{"compound": "KTiSn2Cl8 (potassium titanium tin chloride)", "space_group": "P2/m", "method": "r2SCAN+U+rVV10", "distance to the next valence band of its spin [eV]": 0.38}
{"compound": "Mg6CrN5 (magnesium chromium nitride)", "space_group": "P63/mcm", "method": "r2SCAN", "distance to the next valence band of its spin [eV]": 0.69}